Simulation summary

crystal; symmetry; functional; result
Ni4P2Sr; P4_2/mnm, tetragonal; PET-OMat-S (machine-learned potential); "unit cell volume (14 atoms) 191.4 Å³; volume per atom 13.67 Å³"
Ta5VMo4; P4/mmm; DFT-r2SCAN; unit cell volume (Z = 1) 164.6 Å³
MoNb2Se; P4_2/nbc, tetragonal; DFT-r2SCAN; "unit cell volume 533.8 Å³; number of formula units Z 8"
CuNbO3; P-1, triclinic; DFT-r2SCAN; "unit cell volume (10 atoms) 124.6 Å³; volume per atom 12.46 Å³"